{"formula": "Cd2SSe", "sg": "P3m1", "xc": "PET-OMAD-S (machine-learned potential)", "cell volume [Å³]": 105.6, "number of atoms in the cell": 4, "volume per atom [Å³]": 26.40}
{"formula": "BeSnO3", "sg": "R-3c", "xc": "r²SCAN", "conventional cell volume (hexagonal axes, 30 atoms) [Å³]": 302.7}
{"formula": "La2CoPd3As4", "sg": "P-4m2", "xc": "r²SCAN", "cell volume [Å³]": 192.7, "number of formula units Z": 1, "volume per atom [Å³]": 19.27}
{"formula": "NaCuSnS3", "sg": "P21/m", "xc": "r²SCAN", "cell volume (Z = 2) [Å³]": 257.6, "volume per atom [Å³]": 21.47}
{"formula": "SrZrP2O8", "sg": "C2/m", "xc": "PBEsol", "unit-cell volume (24 atoms) [Å³]": 334.6, "volume per atom [Å³]": 13.94}
{"formula": "Hf3NbCN3", "sg": "P4/mmm", "xc": "PBEsol", "unit cell volume (8 atoms) [Å³]": 90.77, "volume per atom [Å³]": 11.35}
{"formula": "Y2TeS", "sg": "R3m", "xc": "r2SCAN+rVV10", "unit cell volume (hexagonal axes, 12 atoms) [Å³]": 296.6}
{"formula": "theta-Al2Cu", "sg": "I4/mcm", "xc": "LDA", "volume of the conventional unit cell (Z = 4) [Å³]": 169.2}
{"formula": "WAl4", "sg": "Im-3m", "xc": "r²SCAN", "unit cell volume [Å³]": 204.6, "number of formula units Z": 2}
{"formula": "NbF2", "sg": "P42/mnm", "xc": "r²SCAN", "volume of the conventional unit cell (Z = 2) [Å³]": 89.40}
{"formula": "CsLi2SbBr6", "sg": "R-3", "xc": "r2SCAN+D3(BJ)", "unit cell volume (hexagonal axes) [Å³]": 1066, "number of atoms in the cell": 30}
{"formula": "HfPd2In", "sg": "P4/mmm", "xc": "MS-B86bl", "conventional cell volume [Å³]": 71.87, "number of formula units Z": 1}
{"formula": "Ag3AsSe3", "sg": "R3c", "xc": "r2SCAN+rVV10", "unit cell volume (hexagonal axes, Z = 6) [Å³]": 963.9, "volume per atom [Å³]": 22.95}
{"formula": "ordered Ga1.5Al0.5Se0.5Te2.5", "sg": "Cm", "xc": "r²SCAN", "cell volume (20 atoms) [Å³]": 628.4}
{"formula": "SiI2Br", "sg": "C2/m", "xc": "r2SCAN+rVV10", "cell volume (16 atoms) [Å³]": 625.0}
{"formula": "Mg2ZrS4", "sg": "C2/m", "xc": "LDA", "conventional cell volume [Å³]": 310.8, "number of formula units Z": 2}
{"formula": "Lu5Sn3", "sg": "P63/mcm", "xc": "BLYP", "volume of the unit cell [Å³]": 441.9, "number of atoms in the cell": 16}
{"formula": "CaSc2TiO6", "sg": "R-3", "xc": "MS1", "volume of the conventional unit cell (hexagonal axes) [Å³]": 406.8, "number of formula units Z": 3}
{"formula": "YTaN2", "sg": "P63/mmc", "xc": "PBEsol", "cell volume V [Å³]": 94.64, "number of formula units Z": 2}
{"formula": "TiRuV2O6", "sg": "R3", "xc": "PBE", "unit cell volume (hexagonal axes, 30 atoms) [Å³]": 308.9}
{"formula": "B1 InN", "xc": "HSE06", "unit cell volume (8 atoms) [Å³]": 99.80, "volume per atom [Å³]": 12.48}
{"formula": "MnCoZn2", "sg": "I4/mmm", "xc": "PBEsol", "cell volume (8 atoms) [Å³]": 97.93}
{"formula": "K2ZrWO6", "sg": "Fm-3m", "xc": "PBEsol", "cell volume (Z = 4) [Å³]": 522.4, "volume per atom [Å³]": 13.06}
{"formula": "Pb7Bi4Se13", "sg": "C2/m", "xc": "r2SCAN-L", "unit-cell volume [Å³]": 1443, "number of formula units Z": 2}